Simulation summary

| Compound | Space group | System | Method | Swap energy ΔE_swap for two nearby atoms [eV] |
|---|---|---|---|---|
| In₄GeSb₂Te | I4̄2m | Sb–Te antisite pair, charge: 0 | r2SCAN+rVV10 | 0.10 |
| Mg₂Ti₃O₈ | P6₃mc | Mg–Ti antisite pair, charge: 0 | DFT (r2SCAN) | 0.06 |
| MnCu₇ | Fm3̄m | Cu–Mn antisite pair, charge: 0 | DFT (r2SCAN) | -0.23 |
| CdZnS₂ | Pmc2₁ | Cd–Zn antisite pair, charge: 0 | DFT (r2SCAN) | 0.06 |
| MoCr₂MnAl₂ | P4mm | Mn–Mo antisite pair, charge: 0 | DFT (r2SCAN) | -0.51 |
| LaZnSn | P6₃/mmc | Sn–Zn antisite pair, charge: 0 | DFT (r2SCAN) | 1.16 |
| Ba3SbBO3 | P63/mmc | Ba and Sb on each other's sites, charge: 0 | r2SCAN+rVV10 | 9.39 |
| Sr₂Bi₂O₂Se₃ | C2/m | Bi–Sr antisite pair, charge: 0 | DFT (r2SCAN) | 0.45 |